formula & symmetry & functional & formation enthalpy [eV/atom] & experimental value \\
\hline
zinc metaborate & Pna2$_{1}$ & r²SCAN & -2.30 & - \\
magnesium peroxide & Pnnm & r2SCAN+rVV10 & -1.90 & MgO2 (Pa-3): formation enthalpy = -148.9 kcal/mol (298 K) \\